formula  space group  theory  remark  result
amorphous In$_{0.55}$Ga$_{0.17}$Zn$_{0.17}$Si$_{0.11}$O$_x$  -  r2SCAN+rVV10  a learned potential made the glass  harmonic heat capacity (100 K) 0.187 J/(g K); harmonic heat capacity (150 K) 0.269 J/(g K); harmonic heat capacity (200 K) 0.333 J/(g K); harmonic heat capacity (250 K) 0.380 J/(g K); harmonic heat capacity (300 K) 0.415 J/(g K); harmonic heat capacity (400 K) 0.461 J/(g K)
CuPt-ordered In$_{0.5}$Ga$_{0.5}$Sb  R3m  r2SCAN+rVV10  -  bulk over shear modulus 1.84; longitudinal sound speed 3.90 km/s; transverse sound speed 2.19 km/s; mean sound speed 2.43 km/s; Debye temperature 229 K; minimum lattice thermal conductivity 0.46 W/(m K)
Li$_2$Sn(OH)$_6$·2H$_2$O  P2$_1$/c  r2SCAN+rVV10  without LO-TO splitting  top optical phonon 3543 cm-1
SnAgI$_3$  P1  GGA-PBEsol  doubtful  static permittivity 35.9
double perovskite strontium iron tungstate  -  HSE  -  theoretical least direct gap 1.44 eV
SnPuNa$_2$S$_4$  P2/m  r²SCAN  -  volume 23.1 Å³/atom
Ca4YScTe6  C2/m  GGA-PBEsol  -  energy of formation -1.51 eV/atom
beta-manganese sulfide  F$\bar{4}$3m  r2SCAN0  -  theoretical least direct gap 4.64 eV